Task: estimate the rev-vdW-DF2 result for Al₃Cu₆MoTa₂ (Cmmm, orthorhombic) (remark: doubtful: it includes the strain energy of another functional's geometry).
Answer: energy of mixing from TaCu2Al and MoCu2Al in the P4/mmm structure -21.72 meV/atom